At the evGW0 level, monoclinic CsSbSe<sub>2</sub> [P2<sub>1</sub>/c] (based on the r²SCAN-rVV10 crystal structure) shows a computed band gap of 2.50 eV.

At the r²SCAN+rVV10 level, the 119Sn Mössbauer spectrum of Ga2SnI8 [C2/m] shows an isomer shift against CaSnO3 or SnO2 (Sn) of 4.05 mm/s, a quadrupole splitting (Sn) of 0.15 mm/s, a field gradient Vzz (Sn) of -1.74 ×10²¹ V/m² and a field gradient's asymmetry (Sn) of 0.59.

At the DFT-r2SCAN level, D019 WCo3 [P63/mmc] (at 600 K) (remark: metallic, and in good metals electrons carry most of the heat; the lattice part leaves out scattering by electrons, so may be too high) shows a lattice thermal conductivity (a) of 8.1 W/(m K), a lattice thermal conductivity (b) of 8.1 W/(m K) and a lattice thermal conductivity (c) of 11 W/(m K).

According to r²SCAN+U, triclinic F<sub>2</sub>O<sub>4</sub>V<sub>3</sub> [P-1] has an other spins edge below the valence band top of 1.99 eV and an other spins edge above the conduction band bottom of 1.19 eV.

According to HSE06 with spin–orbit coupling, electron carriers in monoclinic Bi<sub>2</sub>Cl<sub>8</sub>Hg<sub>3</sub>S<sub>2</sub> [C2/m] has a Seebeck coefficient at 900 K (doping 1e+18 per cm³) of -714 μV/K, a Seebeck coefficient at 900 K (doping 1e+19 per cm³) of -515 μV/K, a Seebeck coefficient at 900 K (doping 1e+20 per cm³) of -316 μV/K and a Seebeck coefficient at 900 K (doping 1e+21 per cm³) of -112 μV/K.

At the DFT-r2SCAN level, orthorhombic RhCuAl<sub>2</sub> intermetallic [Cmme] shows a reflectance (450 nm) of 50 %, a reflectance (550 nm) of 54 %, a reflectance (633 nm) of 55 % and a reflectance (650 nm) of 55 %.

At the r²SCAN+SOC level, neutral Xe in an interstitial position (Xe<sub>i</sub>) in tetragonal BaCa<sub>6</sub>Mg<sub>2</sub> intermetallic [P4/mmm] (36 atoms per supercell, pure elements as reference) (remark: doubtful: it includes the strain energy of another functional's geometry) shows a formation energy of 2.22 eV.

According to DFT-r2SCAN, Sc2Ni3Ge5 [Cmc21] has an electrons per atom (filled shells, Ge 4p) of 2.9 and a band centre from the Fermi level (filled shells, Ge 4p) of -4.24 eV.

According to DFT-r2SCAN, orthorhombic CaFeOSe [Cmc2<sub>1</sub>] has a mean phonon frequency (Ca) of 189 cm-1, a mean phonon frequency (Fe) of 183 cm-1, a mean phonon frequency (O) of 410 cm-1 and a mean phonon frequency (Se) of 132 cm-1.

At the r²SCAN+rVV10 level, rhombohedral PSi<sub>3</sub>Te<sub>4</sub>Y<sub>8</sub> [R-3m] shows a permittivity at 633 nm (ε1) of 6.4 and a permittivity at 633 nm (ε2) of 11.

According to r²SCAN with spin–orbit coupling, holes in the valence band of monoclinic vanadium oxide V<sub>2</sub>O<sub>5</sub> [Cc] has a Seebeck coefficient at 300 K (doping 1e+18 per cm³) of 682 μV/K, a Seebeck coefficient at 300 K (doping 1e+19 per cm³) of 484 μV/K, a Seebeck coefficient at 300 K (doping 1e+20 per cm³) of 289 μV/K and a Seebeck coefficient at 300 K (doping 1e+21 per cm³) of 113 μV/K.

At the DFT-HSE06 level, a random solid solution of Ba<sub>0.35</sub>Sr<sub>0.65</sub>MoO<sub>4</sub> [I4<sub>1</sub>/a] shows a gaps to the conduction edge at other points (near k = (0.38, 0.36, 1)) of 5.55 eV.

According to DFT-r2SCAN, Sr2Mg4Pt3 [P-62m] has a mean Bader basin volume (Sr) of 19.4 Å³, a mean Bader basin volume (Mg) of 7.6 Å³ and a mean Bader basin volume (Pt) of 44.4 Å³.

At the DFT-r2SCAN level, hexagonal Ba<sub>2</sub>Ga<sub>3</sub>Al<sub>6</sub> intermetallic [P-62m] shows a formation energy of -0.31 eV per atom.

According to DFT-r2SCAN, cubic barium lanthanum gold oxide Ba<sub>2</sub>LaAuO<sub>6</sub> [Fm-3m] has a gap slope with pressure of 32.5 meV/GPa, a computed gap slope with log volume of -4.24 eV, a computed least direct gap slope with log volume of -4.20 eV and a hydrostatic bulk modulus of 131 GPa.

According to r²SCAN+D3(BJ), monoclinic BrI<sub>3</sub>O<sub>4</sub>Sc<sub>4</sub> [Cm] has a mean electron effective mass of 1.75 electron masses.

At the DFT-HSE06 level, orthorhombic Mg<sub>6</sub>Pb<sub>2</sub>SSe<sub>4</sub>Te<sub>3</sub> [Fmm2] shows a volume of 31.3 Å³ per atom.

According to r²SCAN+rVV10, monoclinic Na<sub>2</sub>SeTe<sub>2</sub>Zr [C2/m] has a mean Bader basin volume (Na) of 9.8 Å³, a mean Bader basin volume (Zr) of 14.7 Å³, a mean Bader basin volume (Te) of 45.8 Å³ and a mean Bader basin volume (Se) of 38.6 Å³.

According to DFT-r2SCAN, Ruddlesden–Popper Nd<sub>2</sub>O<sub>5</sub>S<sub>2</sub>Ti<sub>2</sub> (remark: without LO-TO splitting) has a highest zone-center phonon frequency of 887 cm⁻¹.

At the DFT-r2SCAN level, hexagonal Ca<sub>4</sub>Ag<sub>2</sub>In intermetallic [P6<sub>3</sub>/mmc] shows a mean Bader basin volume (Ca) of 16.5 Å³, a mean Bader basin volume (Ag) of 38.4 Å³ and a mean Bader basin volume (In) of 55.8 Å³.

According to DFT-r2SCAN, tetragonal RhPt<sub>6</sub>Sn intermetallic [P4/mmm] has a log moment slope with log volume of 3.00 and a hydrostatic bulk modulus of 236 GPa.

At the r²SCAN+rVV10 level, orthorhombic BaCuSTe<sub>2</sub>Y [Cmcm] shows a distance to the next valence band of 0.06 eV.

At the r²SCAN+U level, orthorhombic calcium manganese oxide CaMnO<sub>3</sub> [Pnma] (T = 600 K) shows a lattice thermal conductivity of 4.5 W/(m K), an isotopically pure lattice thermal conductivity of 4.6 W/(m K), a lattice thermal conductivity in 100 nm grains of 3.8 W/(m K), a lattice thermal diffusivity of 1.2 mm²/s, an isochoric heat capacity of 3.73 MJ/(m³ K) and a heat capacity weighted anharmonic linewidth percent of frequency of 3.9.

At the DFT-HSE06 level, the O self-interstitial (O<sub>i</sub>) in melt-quenched amorphous Si<sub>2</sub>N<sub>2</sub>O (remark: this method failed its lab check in oxides; a learned potential made the glass) shows a standard deviation over sites of the transition level above valence band (0/-1) of 0.81 eV, a standard deviation over sites of the transition level above valence band (-1/-2) of 0.55 eV and a standard deviation over sites of the transition level above valence band (0/-2) of 0.50 eV.

At the r²SCAN+U+rVV10 level, rhombohedral potassium sodium vanadium chloride K<sub>3</sub>NaVCl<sub>6</sub> [R-3c] shows an electron mass (in the ab plane) of 16 m_e and an electron mass (along c) of 17 m_e.

At the DFT-r2SCAN level, HT-AlF<sub>6</sub>K<sub>2</sub>Li shows a r2SCAN gap without the coupling of 8.60 eV.

According to DFT-r2SCAN, Cu2CdSiSeS3 [Cm] has an electronic permittivity of 7.16, an ionic permittivity of 2.76, a refractive index of 2.68, a birefringence of 0.051, a reflectance below the gap of 0.208 and an electronic polarisability of 25.5 Å³ per formula unit.

According to RPA@PBEsol, tetragonal ScPtCo<sub>2</sub> intermetallic [P4/mmm] (remark: doubtful: it includes the strain energy of another functional's geometry) has a formation energy of -0.44 eV per atom.

At the DFT-HSE06 level, rhombohedral rubidium sodium vanadium chloride RbNa<sub>2</sub>VCl<sub>6</sub> [R3] shows a sizes of the largest moments within atomic spheres (V) of 1.77 μB.

At the DFT-r2SCAN level, orthorhombic HfTaGa intermetallic [Fmmm] shows a formation energy of -0.42 eV per atom.

At the DFT-r2SCAN level, Y2MgAu3 [P-3m1] shows an interband ε2 (0.5 eV) of 147, an interband ε2 (0.75 eV) of 51, an interband ε2 (1 eV) of 22, an interband ε2 (1.25 eV) of 11, an interband ε2 (1.5 eV) of 9.9 and an interband ε2 (2 eV) of 6.6.

According to DFT-r2SCAN, monoclinic lead uranium oxide PbUO<sub>4</sub> [C2/c] has a distance to the next valence band of 0.26 eV.